Computed values

Sn₄PtY in No. 63 by r²SCAN -> Fermi-level DOS including spin-orbit effects 0.44 per eV per atom
Cr₆SrS₈ in No. 148 by r²SCAN -> d ln M/d ln V 0.49, hydrostatic bulk modulus 54.3 GPa
Zn₄AuLa₅ in No. 123 by r²SCAN -> La 5d contribution to N(EF) in states per eV per La atom 1.31, La 4f contribution to N(EF) in states per eV per La atom 0.13, Au 5d contribution to N(EF) in states per eV per Au atom 0.076, Zn 3d contribution to N(EF) in states per eV per Zn atom 0.018
Mg3ZnS2Se2 in C2 by r²SCAN -> static dielectric constant 7
LaKCs₂F₆ in No. 14 by HSE06 -> calculated minimum direct energy gap 8.36 eV, calculated Eg (with SOC) 8.31 eV
Ta2Ir2GaSb in I-42d by r²SCAN -> electron occupation of the 4p subshell per gallium atom 2.5, Ga 4p-band center vs. VBM (occupied states) -2.52 eV, electron occupation of the 5s subshell per antimony atom 1.5, Sb 5s-band center vs. VBM (occupied states) -10.46 eV, electron occupation of the 5p subshell per antimony atom 3.5, Sb 5p-band center vs. VBM (occupied states) -4.08 eV
Cu₃TaSe₄(100) (P4̄3m)/FeS₂(100) (Pa3̄) by r2SCAN+rVV10 -> shortest nearest-neighbor distance across the interface 2.31 Å
SnSe₂O₆ in No. 205 by r²SCAN -> rms vibrational amplitude of tin along a single axis at T = 298 K 0.086 Å, rms vibrational amplitude of selenium along a single axis at T = 298 K 0.099 Å, rms vibrational amplitude of oxygen along a single axis at T = 298 K 0.135 Å
CuAl3P2Se2 in P-4m2 by r2SCAN+rVV10 -> atomic volume 21 Å³ per atom
C₅H₃N₃OS in No. 15 by r2SCAN+rVV10 -> energy above the hull (EAH) 389 meV per atom, atomisation energy per atom 4.99 eV per atom, calculated density 1.67 g/cm^3
NdCsP₄O₁₂ in No. 4 by r²SCAN (remark: signs depend on the cell's orientation) -> electro-optic coefficient r61 -0.01 pm/V, electro-optic coefficient r52 0.00 pm/V
InZn₃Hf₄ in No. 47 by r²SCAN -> unscreened Drude plasma energy 3.73 eV, smallest principal Drude plasma energy ħω_p 3.18 eV, first (lowest) plasmon energy 14.69 eV, plasmonic figure of merit −ε′/ε″ at 633 nm 0.01, total solar absorptance of an opaque surface 43 %, luminous transmittance T_lum for a 10 nm thin film 28 %
TiAl(101) in contact with ZrO2-terminated BaZrO₃(001) by r2SCAN+rVV10 with HSE06 band edges -> n-type barrier height 1.01 eV
C₈H₈Cl₂O₄S in No. 2 by r2SCAN+rVV10 -> C44 10.2 GPa, C55 6.0 GPa, C66 6.8 GPa, C14 0.9 GPa, C15 1.1 GPa, C16 1.4 GPa
Cu₂ZnGeS₁.₅Se₂.₅ in No. 121, substitutionally disordered alloy by r²SCAN -> atomic volume 20 Å³ per atom
SbSeS5 in P1 by r2SCAN+rVV10 -> magnetic moment per atom 0.0 Bohr magnetons per atom